Calculated properties

CuAlBr2Cl2 in C2
functional: r2SCAN+rVV10
electron effective mass m$_{e}$* at 16° from the (001) normal: 0.37 m₀
electron effective mass along b: 0.38 m₀
electron effective mass at 16° from the a axis: 0.41 m₀

Al$_{2}$CrS$_{4}$ in P$\bar{1}$
functional: r2SCAN
effective mass of electrons at an angle of 5° to [1$\bar{1}$1]: 0.30 m₀
effective mass of electrons at an angle of 11° to [1$\bar{1}$$\bar{1}$]: 1.8 m₀
effective mass of electrons at an angle of 26° to [110]: 9.4 m₀